First-principles data

r²SCAN gives Mg2Cd2ZnTe5 (Imm2) a density of 4.879 g/cm³, a mean distance to the nearest neighbour of 2.765 Å, a lattice constant a of 4.540 Å, a lattice constant b of 4.547 Å, a lattice constant c of 32.21 Å and a mean distance from the Te site to its 4 nearest neighbours of 2.786 Å.
PET-MAD-S 1.6 (machine-learned potential) gives W3Mo3Al2C4 (P3m1) a lowest optical phonon at the zone centre (negative if imaginary) of 46.69 cm⁻¹.
HSE06 with spin–orbit coupling gives n-type conduction in Sr2LuNbO6 double perovskite a highest power factor over relaxation time (300 K) of 24 ×10¹⁰ W/(m K² s), a highest power factor over relaxation time (600 K) of 54 ×10¹⁰ W/(m K² s) and a highest power factor over relaxation time (900 K) of 76 ×10¹⁰ W/(m K² s).
EAM (force field) gives Ti3Cu (Pm-3n) a lowest optical phonon at the zone centre (negative if imaginary) of 67.92 cm⁻¹.
r²SCAN predicts that Ce2TaNbN6 (P21/c) has a quadrupole coupling size (Nb) of 24.1 MHz and a highest NQR line (Nb) of 3.68 MHz.
r²SCAN gives ScHf2NiIr2Al3 (Amm2) a colour CIELAB (L*) of 76, a colour CIELAB (a*) of -1, a colour CIELAB (b*) of -3 and a colour CIELAB (C*) of 3.
MS1 predicts that CsRbTeSe (P3m1) has a hole mass (harmonic mean over directions) of 2.130 m_e.
PET-OMAD-S+D3(BJ) (machine-learned potential) gives chalcopyrite magnesium silicon arsenide (+1.6% equibiaxial strain in (100)) a volume of 22.9 Å³/atom.